Q: What does DFT-r2SCAN give for InGaPSb (R3m, rhombohedral)?
A: The lowest optical phonon at the zone centre (negative if imaginary) is 32.28 cm⁻¹.

Q: What does SevenNet-l3i5 (machine-learned potential) give for Pb3ZnSn2S6 (C2/m)?
A: The lowest optical phonon at the zone centre (negative if imaginary) is -84.25 cm⁻¹.